Computed values

At the r²SCAN level, Ta4ZrNbW2Co4 in Amm2 shows a lowest optical phonon frequency at Γ (imaginary shown as negative) of 80.97 cm-1.
At the r2SCAN+D3(BJ) level, 2H-niobium(IV) selenide in P6₃/mmc (+4.5% shear strain between [1-100] and [0001]) shows a lowest optical phonon frequency at Γ (imaginary shown as negative) of 15.22 cm-1.
At the PET-MAD-S 1.6 (machine-learned potential) level, Mg₂Zn₄TeSSe₄ in C2/m (on the lattice of Mg2Cd4TeSSe4) shows a lowest optical phonon frequency at Γ (imaginary shown as negative) of -114.9 cm-1.
At the HSE06 level, ordered Sr₀.₅Ca₀.₅N₂ in C2 (+2% uniaxial strain along [010], other dimensions held) shows a lowest optical phonon frequency at Γ (imaginary shown as negative) of 125.5 cm-1.
At the r²SCAN level, Al3As2Sb in I-4m2 shows a lowest optical phonon frequency at Γ (imaginary shown as negative) of 77.51 cm-1, an orientation-averaged phonon thermal conductivity at 300 K of 47.63 W/mK, a κL perpendicular to c at 300 K of 54.39 W/mK and an average κL at 300 K (isotopically pure) of 48.56 W/mK.
According to PBEsol, Ge5SSe2Te2 in R3m (+1% biaxial strain in the (0001) plane) has a lowest optical phonon frequency at Γ (imaginary shown as negative) of 28.68 cm-1.
According to PBEsol, cubic zinc dioxide (+3% biaxial strain in the (001) plane, other dimensions held) has a lowest optical phonon frequency at Γ (imaginary shown as negative) of 119.3 cm-1.
At the vdW-DF-cx level, ordered K₂Te₀.₅Se₀.₅ in P4/mmm (on the lattice of Rb4TeSe) shows a lowest optical phonon frequency at Γ (imaginary shown as negative) of 54.21 cm-1.
According to r²SCAN, TlAgS in P-6m2 has a lowest optical phonon frequency at Γ (imaginary shown as negative) of 52.08 cm-1.
At the r2SCAN+D3(BJ) level, NOIF₄ in I4cm (at 3 GPa) shows a lowest optical phonon frequency at Γ (imaginary shown as negative) of 63.24 cm-1.
According to r²SCAN, LuInS₂ in R3m (on the lattice of LuInSe2) has a lowest optical phonon frequency at Γ (imaginary shown as negative) of 35.25 cm-1.
According to MACE-MPA-0 (machine-learned potential), Ni₂Pd₅ in C2/m has a lowest optical phonon frequency at Γ (imaginary shown as negative) of 91.97 cm-1.